{"compound": "orthorhombic LaYSc₄", "space_group": "Cmcm", "method": "r²SCAN", "ΔEf [eV per atom]": 0.1}
{"compound": "tetragonal YNbAsO", "space_group": "P4/nmm", "method": "r²SCAN", "mean Bader atomic volume of yttrium [Å³]": 13.6, "mean Bader atomic volume of niobium [Å³]": 17.1, "mean Bader atomic volume of arsenic [Å³]": 27.1, "mean Bader atomic volume of oxygen [Å³]": 12.9}
{"compound": "TaVSi6C8", "space_group": "Pm", "system": "+3% uniaxial strain along [100]", "method": "r²SCAN", "net magnetization [μ_B/atom]": 0.1}
{"compound": "rhombohedral TlPaS₃", "space_group": "R3̄", "method": "r2SCAN+rVV10", "me* (∥ ab) [m0]": 8.2, "electron effective mass along [001] [m0]": 7.3}
{"compound": "cubic ordered Mg₀.₅Zn₀.₅Ag", "space_group": "Fm3̄m", "method": "r²SCAN", "K0 [GPa]": 88}
{"compound": "orthorhombic KH₂PO₄ (monopotassium phosphate)", "space_group": "Fdd2", "system": "evaluated at temperature T = 300 K", "method": "r²SCAN", "upper cut-off frequency enclosing 50% of the integrated spectral thermal conductivity κ(ω) [cm⁻¹]": 54, "upper cut-off frequency enclosing 90% of the integrated spectral thermal conductivity κ(ω) [cm⁻¹]": 166}
{"compound": "CdSc2O", "space_group": "R-3m", "method": "SevenNet-l3i5 (machine-learned potential)", "remark": "doubtful: it relaxed to a cell whose proportions differ from the given one's by over 8%", "ΔEf [eV per atom]": -1.4}
{"compound": "trigonal BaInVF₆", "space_group": "P3m1", "method": "r2SCAN+U", "u_rms of Ba along c at 298 K [Å]": 0.108, "u_rms of Ba perpendicular to c at 298 K [Å]": 0.126, "u_rms of In along c at 298 K [Å]": 0.209, "u_rms of In perpendicular to c at 298 K [Å]": 0.143, "u_rms of V along c at 298 K [Å]": 0.112, "u_rms of V perpendicular to c at 298 K [Å]": 0.090}
{"compound": "tetragonal HfTe", "space_group": "P4/nmm", "system": "(001) surface plane, terminated by Te over Hf", "method": "r2SCAN+rVV10", "surface formation energy [J/m^2]": 0.3}
{"compound": "Tm8CoIn3", "space_group": "P63mc", "method": "r²SCAN", "In quadrupolar coupling constant CQ (absolute value) [MHz]": 92.8, "highest In NQR frequency [MHz]": 14.6}
{"compound": "orthorhombic MnSb₄O₆Cl₂", "space_group": "P2₁2₁2₁", "method": "r2SCAN+U shifted to the HSE06 gap", "long-wavelength index of refraction": 2.10, "high-frequency relative permittivity": 4.40, "real part of the complex refractive index at 589 nm": 2.18, "birefringence in the long-wavelength limit": 0.055, "optical birefringence at 589 nm": 0.064, "νd": 19}
{"compound": "rhombohedral BaMn(BO₃)₂", "space_group": "R3̄", "method": "r2SCAN+U", "u_rms of O along c at 298 K [Å]": 0.107, "u_rms of O perpendicular to c at 298 K [Å]": 0.079}